Calculated properties

* BeSnAsP (Cc, no. 9): harmonic phonons in HSE06 (as a correction to r2SCAN's) lattice vibrational entropy at 298 K from HSE06 harmonic phonons 100.8 J/(mol K), lattice heat capacity at 298 K from HSE06 harmonic phonons 83.6 J/(mol K), upper edge divided by lower edge of the lowest-frequency gap in the HSE06 phonon spectrum (set to 1 without a gap) 1.11, HSE06 hybrid-functional frequency of the top Gamma-point mode excluding the LO shift 574 cm⁻¹, frequency of the most unstable phonon mode in HSE06 (negative, or 0 if all modes are stable) 0 cm⁻¹, lowest HSE06 optical phonon frequency at Γ (negative if imaginary) 94 cm⁻¹
* Mg2TeO5 (C2/c): harmonic phonons in HSE06 (as a correction to r2SCAN's) lattice vibrational entropy at 298 K from HSE06 harmonic phonons 123.2 J/(mol K), lattice heat capacity at 298 K from HSE06 harmonic phonons 142.4 J/(mol K), upper edge divided by lower edge of the lowest-frequency gap in the HSE06 phonon spectrum (set to 1 without a gap) 1, HSE06 hybrid-functional frequency of the top Gamma-point mode excluding the LO shift 790 cm⁻¹, frequency of the most unstable phonon mode in HSE06 (negative, or 0 if all modes are stable) 0 cm⁻¹, lowest HSE06 optical phonon frequency at Γ (negative if imaginary) 152 cm⁻¹